When NbW2Mo [No. 71] is calculated with GGA-PBEsol, the unit-cell volume is 127.8 Å³ and the number of atoms in the cell is 8.